{"formula": "orthorhombic Mn2 Se4 Y1", "sg": "Cmcm", "xc": "r2SCAN", "bare plasma frequency ωpl [eV]": 1.98, "rms Fermi velocity ⟨v_F²⟩^(1/2) [×10⁵ m/s]": 3.39, "ρλ [×10⁻¹⁶ Ω m²]": 45.9, "plasma frequency along the direction where it is lowest [eV]": 1.63, "largest principal value of ωp [eV]": 2.23, "resistivity scaling figure of merit ρλ for the best axis [×10⁻¹⁶ Ω m²]": 38.3}
{"formula": "monoclinic Cd3 Hg1 S2 Te2", "sg": "Pm", "xc": "r2SCAN", "volume [A^3/atom]": 30.2}